Computed values

We ran r2SCAN+rVV10 on HoTlSiS₄ in No. 11 and found that its Tl 6s electron count per atom (filled states) is 1.9, its occupied Tl 6s band centre relative to the VBM is -3.71 eV, its Tl 6p electron count per atom (filled states) is 0.8, its Ho 5d electron count per atom (filled states) is 1.7, its Si 3p electron count per atom (filled states) is 2.2 and its S 3p electron count per atom (filled states) is 4.7.